tetragonal Au<sub>2</sub>Mg<sub>2</sub>Sr (P4/mmm, #123) by r²SCAN → D(E<sub>F</sub>) 0.52 per eV per atom
rhombohedral CoMgS<sub>2</sub> (R3m, #160) by r²SCAN → maximum atomic magnetic moment μ<sub>max</sub> 2.35 Bohr magnetons, μ_0M_s 0.00 T, E(lowest non-FM order) − E(FM) -81.2 meV per magnetic atom
KLa5Ti5O18 (R3) by PBEsol → shear modulus 81 GPa, modulus of elasticity in tension 210 GPa
tetragonal AgPt<sub>8</sub> (I4/mmm, #139) by rSCAN (remark: doubtful: it includes the strain energy of another functional's geometry) → formation energy 0.04 eV/atom
rhombohedral Ac<sub>2</sub>GeTe (R-3m, #166) by r²SCAN+rVV10 → imaginary part of the dielectric constant due to interband transitions at 3 eV 8.7, imaginary part of the dielectric constant due to interband transitions at 5 eV 10
half-Heusler PtSbSc, Te atom occupying a Sb lattice site by r²SCAN with HSE06 band edges (remark: further charges may be stable) → donor level (0/+) above E<sub>v</sub> 0.90 eV, donor level (0/+) below E<sub>c</sub> 0.04 eV
rhombohedral Br<sub>2</sub>FrTl (R-3m, #166) by PBEsol → average ε<sub>∞</sub> 3.667, directionally averaged long-wavelength refractive index 1.915, Δn (n<sub>e</sub> − n<sub>o</sub>) -0.061
Zr2NbSn (P4/mmm) by r²SCAN → resistivity × MFP, worst axis 14.9 ×10⁻¹⁶ Ω m²